Calculated properties

ScAlN2 (P-4m2), -2.4% biaxial strain in the (001) plane; DFT (PBE); average volume per atom 12.3 Å³ per atom
GaSb grown at 650 °C with anion share 0.3, incorporating 20% GaAs and 10^19 zinc atoms per cm³; VASP (PBEsol); log10 p (cm^-3) 19.23; acceptor energy level 0.0126 eV; log₁₀ of the charge carried by compensating defects in e per cm³ 13.87; log10 of the solubility limit in cm⁻³ 20.57; supersaturation Δμ -0.654 eV
elpasolite Cs₂KInF₆; r2SCAN meta-GGA; magnetic moment 0.00 μ_B/atom
Lu1 Mg1 Pd1 (P6̄2m); r2SCAN meta-GGA; average volume per atom 20.6 Å³ per atom